First-principles data

r²SCAN predicts that SmMn6Ge6 (P6/mmm) has an E_hull of 65 meV atom⁻¹, a N(EF) of 0.29 per eV per atom, an unrenormalized Sommerfeld coefficient γ0 of 9.0 mJ/(mol K²), a mass per unit volume of 7.92 g/cm^3 and a M_tot (excl. 4f) of 0.00 μB per formula unit.
r²SCAN predicts that pure PtPb₂ has a relative formation volume ΔVf/V_elements of -7.93 %, a ΔfH of -49.56 kJ/mol, an energy relative to competing phases of 16.56 kJ/mol, an elastic modulus (E) of 45.900 GPa, a bulk modulus (K) of 83.0 GPa and a polycrystalline shear modulus of 16.3 GPa.
PBEsol+DMFT predicts that CrNi₄ (I4/m) has an electronic specific-heat coefficient γ of 26.755 mJ/(mol K²).
r2SCAN+DMFT at 600 K with a fixed double counting gives Ti₃Mn₅Al (C2/m) (double counting: fixed, bands: r2scan, kelvin: 600) a magnetic-ion PDOS normalized to the total DOS at the poorer DMFT gap edge (0 when the gap is absent or determined by a wide band) of 0.00 % and an electronic heat capacity coefficient by DMFT of 29.7 mJ/(mol K²).
r²SCAN predicts that Y₅Pd₂Ga₄ (Pbam) has an E_hull of 68 meV atom⁻¹, an energy of cohesion of 4.42 eV per atom, a N(EF) of 0.56 per eV per atom, an unrenormalized Sommerfeld coefficient γ0 of 14.4 mJ/(mol K²) and a mass per unit volume of 6.42 g/cm^3.
PBEsol+DMFT predicts that Nd2CuO4-type La₂PdO₄ has an electronic specific-heat coefficient γ of 1.652 mJ/(mol K²).
r²SCAN predicts that Au₅In₂Sn₂ (C2/m) has an E_hull of 30 meV atom⁻¹, an energy of cohesion of 3.32 eV per atom, a N(EF) of 0.31 per eV per atom, an unrenormalized Sommerfeld coefficient γ0 of 6.66 mJ/(mol K²), a mass per unit volume of 12.51 g/cm^3 and a DFT+SOC formation energy of -0.163 eV per atom.
r²SCAN gives Li₂Ta₄O₁₁ (R3̄c) a constant-volume heat capacity at 50 K of 48 J/(mol K), a constant-volume heat capacity at 100 K of 131 J/(mol K), a constant-volume heat capacity at 200 K of 253 J/(mol K), a constant-volume heat capacity at 298 K of 320 J/(mol K), a constant-volume heat capacity at 600 K of 389 J/(mol K) and a constant-volume heat capacity at 1000 K of 411 J/(mol K).
r²SCAN predicts that CrMn3Pd12 (P4/mmm) has an E_hull of 8 meV atom⁻¹, an energy of cohesion of 4.20 eV per atom, a N(EF) of 0.89 per eV per atom, an unrenormalized Sommerfeld coefficient γ0 of 33.8 mJ/(mol K²) and a mass per unit volume of 10.44 g/cm^3.
r²SCAN gives AuAsSe (P1) an E_hull of 107 meV atom⁻¹, an energy of cohesion of 2.96 eV per atom, a N(EF) of 0.22 per eV per atom, an unrenormalized Sommerfeld coefficient γ0 of 1.53 mJ/(mol K²), a mass per unit volume of 8.57 g/cm^3 and a DFT+SOC formation energy of -0.022 eV per atom.
r²SCAN gives MgZrSb (I4/mmm) an E_hull of 48 meV atom⁻¹, an energy of cohesion of 3.91 eV per atom, a N(EF) of 0.47 per eV per atom, an unrenormalized Sommerfeld coefficient γ0 of 3.33 mJ/(mol K²), a mass per unit volume of 5.59 g/cm^3 and a DFT+SOC formation energy of -0.589 eV per atom.
PBEsol+DMFT gives TiNi2Al (Fm-3m) an electronic specific-heat coefficient γ of 10.040 mJ/(mol K²). Experiment gives it a Sommerfeld coefficient of 13.368 mJ/(mol K²) (Heusler).
PBEsol+DMFT gives TiFe₄In (F4̄3m) (+2.4% isotropic strain within the (111) plane) an electronic specific-heat coefficient γ of 72.96 mJ/(mol K²).
r²SCAN gives BaTb2O4 (Pnma) a constant-volume heat capacity at 50 K of 33.6 J/(mol K), a constant-volume heat capacity at 100 K of 76.3 J/(mol K), a constant-volume heat capacity at 200 K of 128.1 J/(mol K), a constant-volume heat capacity at 298 K of 149.1 J/(mol K), a constant-volume heat capacity at 600 K of 167.3 J/(mol K) and a constant-volume heat capacity at 1000 K of 172.2 J/(mol K).
r2SCAN+rVV10 gives melt-quenched amorphous Hf–Lu–La–O (18.2 at.% Hf, 10.2 at.% Lu, 8 at.% La and 63.6 at.% O) (remark: a learned potential made the glass) a phonon entropy at 300 K of 2.74 k_B per atom and an E_ZPE of 60.5 meV atom⁻¹.
PBEsol+DMFT predicts that Co₃Pt₄Cu₅ (P3m1) (-1.5% uniaxial strain parallel to [112̄0]) has an electronic specific-heat coefficient γ of 117.91 mJ/(mol K²).
r²SCAN gives Hf₂MoAl₃ (R3̄m) an E_hull of 0.0 meV atom⁻¹, an energy of cohesion of 5.31 eV per atom, a N(EF) of 0.61 per eV per atom, an unrenormalized Sommerfeld coefficient γ0 of 8.64 mJ/(mol K²), a mass per unit volume of 8.47 g/cm^3 and a DFT+SOC formation energy of -0.456 eV per atom.
r²SCAN predicts that CaAg2TeSe4 (Imma) has an E_hull of 78 meV atom⁻¹, an energy of cohesion of 3.09 eV per atom, a N(EF) of 0.16 per eV per atom, an unrenormalized Sommerfeld coefficient γ0 of 3.04 mJ/(mol K²), a mass per unit volume of 6.07 g/cm^3 and a DFT+SOC formation energy of -0.560 eV per atom.
PBEsol+DMFT at 600 K with a fixed double counting gives Hf2Ni9Ge (P4/mmm) a magnetic-ion PDOS normalized to the total DOS at the poorer DMFT gap edge (0 when the gap is absent or determined by a wide band) of 0.00 % and an electronic heat capacity coefficient by DMFT of 7 mJ/(mol K²).
PBEsol+DMFT gives the (001) surface of Ti4SnTe8 (F-43m) (16.9 Å film) an electronic specific-heat coefficient γ of 59.41 mJ/(mol K²).
r²SCAN predicts that Ca₃SbBO₃ (P6₃/mmc) has a constant-volume heat capacity at 50 K of 33.6 J/(mol K), a constant-volume heat capacity at 100 K of 85.6 J/(mol K), a constant-volume heat capacity at 200 K of 132.8 J/(mol K), a constant-volume heat capacity at 298 K of 153.6 J/(mol K), a constant-volume heat capacity at 600 K of 180.8 J/(mol K) and a constant-volume heat capacity at 1000 K of 191.2 J/(mol K).
PBEsol+DMFT predicts that a (101̄1) slab of Ti₂Ta (P6/mmm) (film 4.5 angstroms in thickness) has an electronic specific-heat coefficient γ of 15.528 mJ/(mol K²).
r2SCAN, harmonic gives HgBeTe₂ (I4̄2d) a r2SCAN ratio of the top to the bottom of the first phonon gap (1 if gapless) of 2.54, a zero-point energy (r2SCAN) of 32.2 meV atom⁻¹ and a r2SCAN vibrational entropy at 298 K of 159.2 J/(mol K).
r²SCAN predicts that Ca₂NF (R3̄m) has a lowest zone-center optical phonon frequency (negative if imaginary) of 148.7 1/cm, a mean linear thermal expansivity at 300 K of 18.77 ppm/°C, a basal-plane linear expansion coefficient α⊥ at 300 K of 15.83 ppm/°C, a CTE ∥ c at 300 K of 24.65 ppm/°C, an average Grüneisen parameter at 300 K of 1.777 and a Cp at 300 K of 88.88 J/(mol K).